* trigonal InSnSb (P3m1): PBEsol cell volume (3 atoms) 85.38 Å³, volume per atom 28.46 Å³
* orthorhombic Fe2CoPd (Pmma): PBEsol unit cell volume (Z = 4) 194.0 Å³, volume per atom 12.12 Å³
* monoclinic SnWO5 (P2_1/c): r²SCAN+rVV10 volume of the conventional unit cell (Z = 4) 335.4 Å³
* monoclinic Sr2CuAuO4 (C2/m): PBEsol unit-cell volume (16 atoms) 235.9 Å³, volume per atom 14.74 Å³
* monoclinic Ag3MnPd3O8 (C2/m): r2SCAN unit cell volume (30 atoms) 407.7 Å³, volume per atom 13.59 Å³
* wurtzite MgS (P63mc): WC unit cell volume 92.67 Å³, number of formula units Z 2, volume per atom 23.17 Å³
* cubic MgZnSi (F-43m): HSE06 unit-cell volume 226.7 Å³, number of formula units Z 4, volume per atom 18.89 Å³
* rhombohedral AlGeTe (R-3m): r2SCAN unit cell volume (hexagonal axes) 523.4 Å³, number of atoms in the cell 18, volume per atom 29.08 Å³
* monoclinic Lu10PN (P2/m): r2SCAN unit-cell volume 310.2 Å³, number of formula units Z 1
* orthorhombic GaAlO3 (Pnma): r2SCAN volume of the conventional unit cell (Z = 4) 176.3 Å³
* hexagonal RbCdP (P-6m2): r2SCAN unit cell volume (Z = 1) 90.84 Å³, volume per atom 30.28 Å³
* rutile germanium dioxide (P4_2/mnm): r2SCAN cell volume V (Z = 2) 56.08 Å³
* orthorhombic YIr2B2 (Fddd): HSE06 cell volume (40 atoms) 577.0 Å³
* rhombohedral RbZn3(CO3)4 (R32): r2SCAN conventional cell volume (hexagonal axes) 660.6 Å³, number of formula units Z 3, volume per atom 11.01 Å³
* CdVF4 (Cmmm): r²SCAN+U unit cell volume (Z = 2) 166.6 Å³, volume per atom 13.88 Å³
* triclinic ordered AuCd0.5Zn1.5Al0.5Ga0.5S4 (P1): PBEsol unit cell volume 328.2 Å³, number of atoms in the cell 16
* hexagonal YGa2 (P6/mmm): PBE cell volume V (Z = 1) 63.78 Å³, volume per atom 21.26 Å³
* tetragonal Pb2CuZnO4 (P4/mmm): PBE cell volume (Z = 1) 131.9 Å³
* monoclinic Ti4Ga3Si5 (Cm): PBEsol volume of the conventional unit cell (24 atoms) 349.2 Å³, volume per atom 14.55 Å³
* CsNO2 (P3121): r2SCAN cell volume (Z = 3) 240.6 Å³
* rhombohedral Pr2TiAlO6 (R-3): SevenNet-0 (machine-learned potential) volume of the unit cell (hexagonal axes, Z = 3) 350.5 Å³
* cubic Ba6HfO8 (Fm-3m): PBEsol conventional cell volume 1210 Å³, number of atoms in the cell 60
* orthorhombic V4WRu (Cmmm): PBEsol unit cell volume (12 atoms) 160.1 Å³
* orthorhombic Sr4Li3Sn (Pmm2): PET-OMat-S (machine-learned potential) unit-cell volume 297.3 Å³, number of atoms in the cell 8, volume per atom 37.16 Å³